First-principles data

Y2WN4 (Pnma); first-order quasi-harmonic phonons in HSE06 (with r2SCAN's k-mesh correction); V(300 K) from first-order QHA with HSE06 15.46 Å³/atom; absolute ratio of negative- to positive-Grüneisen mode contributions to thermal expansion at 300 K (HSE06) 1 %